Computed values

AlInO6Zn3 in R3m was studied in r2SCAN meta-GGA, where its highest linear electro-optical (Pockels) coefficient equals 0.89 pm/V, its max. electro-optic FOM (n³r) equals 6.58 pm/V and its maximum n³r/ε with ε along the applied field equals 0.66 pm/V. orthorhombic magnesium germanium nitride was studied in r2SCAN meta-GGA, where its highest linear electro-optical (Pockels) coefficient equals 0.82 pm/V, its max. electro-optic FOM (n³r) equals 8.33 pm/V and its maximum n³r/ε with ε along the applied field equals 0.89 pm/V. Ba4Bi2O in I4mm was studied in r2SCAN and r2SCAN+rVV10, where its highest linear electro-optical (Pockels) coefficient equals 4.88 pm/V, its max. electro-optic FOM (n³r) equals 119 pm/V and its maximum n³r/ε with ε along the applied field equals 6.45 pm/V. magnesium sulfide in R3m was studied in r2SCAN meta-GGA, where its highest linear electro-optical (Pockels) coefficient equals 0.92 pm/V, its max. electro-optic FOM (n³r) equals 6.74 pm/V and its maximum n³r/ε with ε along the applied field equals 1.04 pm/V. Within r2SCAN and r2SCAN+rVV10, GaAl2Sb3 in Cc is found to have a highest linear electro-optical (Pockels) coefficient of 3.14 pm/V, a max. electro-optic FOM (n³r) of 122 pm/V and a maximum n³r/ε with ε along the applied field of 9.56 pm/V. Within r2SCAN and r2SCAN+rVV10, AlPSe4 in P-42c is found to have a highest linear electro-optical (Pockels) coefficient of 5.72 pm/V, a max. electro-optic FOM (n³r) of 72.1 pm/V and a maximum n³r/ε with ε along the applied field of 10.4 pm/V. Within r2SCAN meta-GGA, N2O5Zr4 in I4cm is found to have a highest linear electro-optical (Pockels) coefficient of 0.57 pm/V, a max. electro-optic FOM (n³r) of 8.33 pm/V and a maximum n³r/ε with ε along the applied field of 0.33 pm/V. Within r2SCAN meta-GGA, Cs3B6H12Se4Br in P63mc is found to have a highest linear electro-optical (Pockels) coefficient of 0.80 pm/V, a max. electro-optic FOM (n³r) of 4.32 pm/V and a maximum n³r/ε with ε along the applied field of 0.81 pm/V. Within r2SCAN meta-GGA, thallium molybdate in C2 is found to have a highest linear electro-optical (Pockels) coefficient of 3.18 pm/V, a max. electro-optic FOM (n³r) of 28.1 pm/V and a maximum n³r/ε with ε along the applied field of 1.64 pm/V. Within r2SCAN and r2SCAN+rVV10, CdSe2Zn in R3m is found to have a highest linear electro-optical (Pockels) coefficient of 4.24 pm/V, a max. electro-optic FOM (n³r) of 72.2 pm/V and a maximum n³r/ε with ε along the applied field of 7.50 pm/V. Within r2SCAN meta-GGA, TiP2S6 in Fdd2 is found to have a highest linear electro-optical (Pockels) coefficient of 9.55 pm/V, a max. electro-optic FOM (n³r) of 158 pm/V and a maximum n³r/ε with ε along the applied field of 12.6 pm/V. DyNiSb in F-43m was studied in r2SCAN meta-GGA, where its highest linear electro-optical (Pockels) coefficient equals 2.50 pm/V, its max. electro-optic FOM (n³r) equals 172 pm/V, its maximum n³r/ε with ε along the applied field equals 8.71 pm/V and its refractive index equals 4.099.